Formula & Symmetry & Method & Remark & Lattice thermal conductivity along the c axis at 300 K [W/(m K)] \\
\hline
ordered In₀.₁₂₅Ga₀.₃₇₅Al₀.₅As & #160 & DFT (PBEsol) & doubtful & 11.03 \\